DFT results

At the HSE06 level, RbTlGe2Cl6 [#146] shows a V/N of 34.9 Å³/atom.
According to r2SCAN+rVV10, La8SbP3Te4 [#166] has an absorptive part of the interband relative permittivity at 0.5 eV of 12, an absorptive part of the interband relative permittivity at 0.75 eV of 10, an absorptive part of the interband relative permittivity at 1 eV of 5.8, an absorptive part of the interband relative permittivity at 1.25 eV of 3.0, an absorptive part of the interband relative permittivity at 1.5 eV of 1.5 and an absorptive part of the interband relative permittivity at 2 eV of 2.5.
At the r2SCAN level, C_P–S_P in zinc-blende InP shows a minimum computed energy of the pair at 5.91 Å relative to the pair at its shortest separation (total charge 0) of 0.08 eV.
At the r2SCAN with independent particles and HSE06's gap, at long wavelengths level, Mg3Te2Se [#9] shows a static birefringence Δn (IPA) of 0.003 and a zero-frequency IPA refractive index n(0) of 2.23.
According to r2SCAN, MgFeIr2 [Fm-3m] has a K_0 of 211 GPa.
According to r2SCAN, Ce2VO2Se2 [C2/m] has a valence band effective density of states N_v at 300 K of 2.2e+21 cm⁻³, a VB1–VB2 splitting in the spin channel of the VBM of 0.00 eV and a splitting between the highest spin-up and highest spin-down valence states of 1.90 eV.
According to r2SCAN, LaYPd2 [Amm2] has a formation energy per atom of -0.89 eV per atom.
At the r2SCAN+rVV10 level, YSc6Te8 [#225] shows a wavelength at the reflectance minimum of 400 nm and a minimum reflectance of the dip of 24 %.